DFT results

According to r2SCAN+rVV10, SrEuI2F2 in P4mm, #99 has a net magnetic moment of the monolayer of 7 μB per formula unit, a monolayer thickness excluding van der Waals radii of 5.97 Å, a lattice strain on going from bulk to free-standing monolayer of -0.8 %, a center-to-center distance between adjacent layers in the bulk of 8.78 Å and a d_min (interlayer, atom to atom) of 4.19 Å. According to HSE, RbLi2F3 in I4/mmm, #139 has a softest optical mode frequency at q = 0 (negative if unstable) of 99.81 cm⁻¹. At the r2SCAN+U level, NiMnO2 in Pnnm, #58 shows a volume per atom of 10 Å3/atom. According to r2SCAN+rVV10, a bilayer with WSi2N4 on top of Bi2Te2Se has an areal binding energy of 16.2 meV Å⁻², an interface spacing of 3.53 Å and an interlayer dipole step of -0.154 eV.